Calculated properties

DFT-LDA predicts that SiN2O7 (P6_3/m) has a unit-cell volume of 189.1 Å³ and a number of formula units Z of 2.